Simulation summary

1. Ca₂Pd₃In (space group R-3m, #166), (01-12) surface, Ca-terminated, with 2 Pd beneath: r²SCAN work function 2.76 eV
2. T′-La₂PdO₄ (space group I4/mmm, #139), (101) surface, terminated by a half-occupied layer of O, with La beneath: r²SCAN work function 4.17 eV
3. Rh₂CuGe (space group Fm-3m, #225), (111) surface, Rh-terminated, with Ge beneath: r²SCAN work function 4.55 eV
4. NbIr (space group Pmma, #51), (001) surface, Ir-terminated, with 2 Nb beneath: r²SCAN work function 4.55 eV
5. Ba2RhH6 (space group Fm-3m), (331) surface: r²SCAN work function 2.02 eV
6. Mn2Al3 (space group P4132), (111) surface, ending in half a plane of Al over 3 Al and 3 Mn: r²SCAN work function 4.31 eV
7. Nb3Pd (space group Pm-3n), (211) surface: r²SCAN work function 3.95 eV
8. U2W3Si4 (space group P21/c), (100) surface, ending in Si over U: r²SCAN work function 3.78 eV